Calculated properties

We ran r2SCAN on CoFe4Ga in P4/mmm and found that its unit-cell volume (Z = 1) is 71.52 Å³.

When Ca3Pt8Sb in R3m is calculated with r2SCAN, the cell volume V (hexagonal axes, 36 atoms) is 677.9 Å³.